Simulation summary

We ran PBEsol on Mg2Nb2Ti in #139 and found that its volume of the conventional unit cell is 184.6 Å³ and its number of atoms in the cell is 10.
When CuAu4 in #166 is calculated with r²SCAN, the unit-cell volume (hexagonal axes) is 247.3 Å³, the number of formula units Z is 3 and the volume per atom is 16.49 Å³.
When Zr2InSn in P4/mmm is calculated with r²SCAN+SOC, the cell volume is 88.30 Å³ and the number of formula units Z is 1.
When zinc-blende AlSb is calculated with LDA, the volume of the unit cell (8 atoms) is 227.0 Å³.
We ran r²SCAN+rVV10 on RbAgTe in P63/mmc and found that its unit cell volume is 200.3 Å³ and its number of atoms in the cell is 6.
When hcp Ru in #194 is calculated with EAM (force field), the conventional cell volume is 27.16 Å³ and the number of atoms in the cell is 2.
We ran WC on SnCuPF in #123 and found that its unit cell volume is 67.61 Å³, its number of atoms in the cell is 4 and its volume per atom is 16.90 Å³.
We ran HSE06 on BaMo6O12 in I4/m and found that its volume of the unit cell (76 atoms) is 905.9 Å³ and its volume per atom is 11.92 Å³.
When PdPt2Se6 in #162 is calculated with r²SCAN+rVV10, the volume of the conventional unit cell is 183.8 Å³ and the number of formula units Z is 1.
When Sr3Ga2SnSi in #44 is calculated with PBEsol, the unit-cell volume (Z = 2) is 392.5 Å³.
When MgCdPCl in Pmm2 is calculated with PBE, the unit-cell volume is 108.7 Å³ and the number of atoms in the cell is 4.
We ran r²SCAN on MoAl12 in #204 and found that its cell volume (Z = 2) is 428.0 Å³ and its volume per atom is 16.46 Å³.
We ran SevenNet-0 (machine-learned potential) on AlNbO4 in Pbcn and found that its volume of the unit cell is 249.3 Å³ and its number of atoms in the cell is 24.
We ran r²SCAN on Mg35Se in #156 and found that its volume of the unit cell is 810.0 Å³ and its number of formula units Z is 1.
We ran r²SCAN+D4 on LiSiO(OH)3 in #7 and found that its unit cell volume (18 atoms) is 154.3 Å³.
We ran PBE on VMn3N in #221 and found that its unit-cell volume is 51.82 Å³, its number of atoms in the cell is 5 and its volume per atom is 10.36 Å³.
When HfIr in #65 is calculated with rMS-RPBEl, the unit-cell volume (8 atoms) is 136.9 Å³.
We ran rev-vdW-DF2 on TaGe2Sb in #156 and found that its unit-cell volume (12 atoms) is 296.1 Å³.
We ran HSE06 on TiPdAl in #194 and found that its cell volume V is 90.89 Å³ and its number of formula units Z is 2.
When SiSn in #164 is calculated with GFN1-xTB (tight binding), the unit-cell volume is 105.4 Å³ and the number of formula units Z is 2.
When Pd2BiTe in P-6m2 is calculated with r²SCAN, the cell volume V (4 atoms) is 88.84 Å³ and the volume per atom is 22.21 Å³.
When antiperovskite Sc3AlC is calculated with PBE, the unit cell volume (Z = 1) is 91.86 Å³.
When Tm2O3 in Ia-3 is calculated with HSE06, the unit cell volume (80 atoms) is 1122 Å³.
When Hf2TiN3 in #164 is calculated with OFR2, the unit-cell volume (6 atoms) is 65.04 Å³.
When HfAg in #129 is calculated with SCAN, the conventional cell volume (Z = 2) is 75.40 Å³ and the volume per atom is 18.85 Å³.
We ran r²SCAN on RuSiO4 in #109 and found that its volume of the conventional unit cell (Z = 4) is 220.1 Å³.
When Ba3As2P4N8O6 in #2 is calculated with SevenNet-0 (machine-learned potential), the unit cell volume is 328.0 Å³ and the number of formula units Z is 1.
We ran LDA on γ′-Ni3Al in Pm-3m and found that its volume of the unit cell (4 atoms) is 42.29 Å³ and its volume per atom is 10.57 Å³.
When CsPbCO3F in P-6m2 is calculated with PBEsol0, the unit cell volume is 122.8 Å³ and the number of formula units Z is 1.
When InAl3AsSb3 in #156 is calculated with SCAN+rVV10, the cell volume is 231.1 Å³ and the number of formula units Z is 1.
When Na2TiF6 in #150 is calculated with r²SCAN, the volume of the conventional unit cell is 369.4 Å³ and the number of formula units Z is 3.
We ran PBEsol on ordered Zr0.5Ti2.5Sn in #139 and found that its cell volume V is 288.7 Å³ and its number of atoms in the cell is 16.